{"formula": "Cu₂(NH₃)₄SO₄", "sg": "I4̄", "xc": "r2SCAN+U", "theoretical density [g/cm³]": 2.16, "ΔE vs. competing phases [meV per atom]": 16}